Crystal, Symmetry, Case, Theory, Result
Sc2CoAl8, P4/mmm, "C_i^{0}, supercell size: 33 atoms", r2SCAN meta-GGA, density of states within about 0.4 eV of the Fermi level 0.288 states/eV per atom
Ta4MoSSe9, Cm, "Sb substituting for Se (site 9 of 9), 1 in 27", HSE12, density of states within about 0.4 eV of the Fermi level 0.505 states/eV per atom
Ba3Sc2ZrO9, P-3m1, -, HSEsol+SOC, density of states within about 0.4 eV of the Fermi level 0.552 states/eV per atom
NbMo3Se7Te, P3m1, biaxially strained by -1% in the (0001) plane, rev-vdW-DF2, "density of states within about 0.4 eV of the Fermi level 0.322 states/eV per atom; energy relative to the unstrained cell 2.856 meV/atom; mean in-plane stress, positive in tension -2.039 GPa"
La2Ni4AlP3, P-4m2, "V_La^{0}, supercell size: 30 atoms", r2SCAN meta-GGA, density of states within about 0.4 eV of the Fermi level 0.579 states/eV per atom
Al3CuNi2, Imma, -, WC, density of states within about 0.4 eV of the Fermi level 0.391 states/eV per atom
Ba2ZrFeO6, Fm-3m, "Rb substituting for Ba, 1 in 6", DFT (PBEsol), density of states within about 0.4 eV of the Fermi level 0.286 states/eV per atom; spin polarisation near the Fermi level -94.99 %; net spin moment of the cell 7 μB; largest spin moment on one atom 1.820 μB
SrCu2O3, Pmmn, "[001] axis strained by -3%, remaining dimensions unchanged", BLYP, "density of states within about 0.4 eV of the Fermi level 0.336 states/eV per atom; energy relative to the unstrained cell 4.151 meV/atom; uniaxial stress, positive in tension -3.168 GPa"
Co2C, Pbcn, -, DFT (PBEsol), density of states within about 0.4 eV of the Fermi level 1.088 states/eV per atom; shear modulus (Hill average) 97.66 GPa; Young's modulus (Hill average) 264.3 GPa; Poisson's ratio (Hill average) 0.353; longitudinal speed of sound in a polycrystal 7.244 km/s; transverse speed of sound in a polycrystal 3.451 km/s
MgCd3Te4, P21/m, -, DFT (PBEsol), density of states within about 0.4 eV of the Fermi level 0.395 states/eV per atom
Ti3V3MoCo, Fmmm, -, DFT (PBEsol), density of states within about 0.4 eV of the Fermi level 1.231 states/eV per atom; highest zone-centre vibration of the computed cell 339.2 cm⁻¹; energy relative to the R-3 order 10.77 meV/atom
CrRh2Sn, I4/mmm, "ε_[110] = -2%, uniaxial", rev-vdW-DF2+SOC, "density of states within about 0.4 eV of the Fermi level 0.588 states/eV per atom; largest spin moment on one atom 2.732 μB; largest orbital moment on one atom, in size 0.018 μB"
Y3Au5, P-62m, -, DFT-LDA, density of states within about 0.4 eV of the Fermi level 0.606 states/eV per atom
YMnFeSi2, I-4m2, -, MS0, density of states within about 0.4 eV of the Fermi level 0.350 states/eV per atom; spin polarisation near the Fermi level -4.02 %; largest spin moment on one atom 2.935 μB
TiMo3S5Se3, P3m1, "Te_Se (site 3 of 3), sublattice concentration 1/9", vdW-DF-C09, density of states within about 0.4 eV of the Fermi level 0.166 states/eV per atom
MnCoPd6, P4/mmm, -, DFT (PBEsol), density of states within about 0.4 eV of the Fermi level 1.122 states/eV per atom; spin polarisation near the Fermi level -34.33 %; largest spin moment on one atom 3.919 μB
Hf2Ti2Se7Te, -, "V_Ti^{0} (next to 5 Se and 1 Te) in a sheet, supercell size: 36 atoms", HSE06 hybrid DFT, density of states within about 0.4 eV of the Fermi level 0.021 states/eV per atom
VMnGa, I4mm, -, HSE06 hybrid DFT, density of states within about 0.4 eV of the Fermi level 0.576 states/eV per atom
Sc4Ni6SnGe3, Pm, P = 1.5 GPa, mBEEF, density of states within about 0.4 eV of the Fermi level 0.617 states/eV per atom
CaLaY2Te4, Cmmm, -, r2SCAN meta-GGA, density of states within about 0.4 eV of the Fermi level 0.551 states/eV per atom; energy relative to the P2/m order 20.68 meV/atom
B4Al2PSb5, P3m1, -, r2SCAN meta-GGA, density of states within about 0.4 eV of the Fermi level 0.116 states/eV per atom
GeSi6C, Pmm2, "neutral Si vacancy (site 4 of 6), 32-atom cell", DFT-LDA, density of states within about 0.4 eV of the Fermi level 0.131 states/eV per atom
Y3Pd2Mg, P4/mmm, -, r2SCAN meta-GGA, density of states within about 0.4 eV of the Fermi level 0.680 states/eV per atom
HfCu8In3, P3m1, "V_Cu^{0} (site 1 of 4), supercell size: 36 atoms", DFT (PBEsol), density of states within about 0.4 eV of the Fermi level 0.341 states/eV per atom